Within r2SCAN, La3Ni2Sn7 (Cmmm) is found to have a mean net atomic charge of La from Bader analysis of 1.40 e, a mean net atomic charge of Ni from Bader analysis of -0.57 e and a mean net atomic charge of Sn from Bader analysis of -0.44 e.

ScHf4Fe5 (P4/mmm) was studied in r2SCAN, where its mean net atomic charge of Sc from Bader analysis equals 1.43 e, its mean net atomic charge of Hf from Bader analysis equals 1.32 e and its mean net atomic charge of Fe from Bader analysis equals -1.34 e.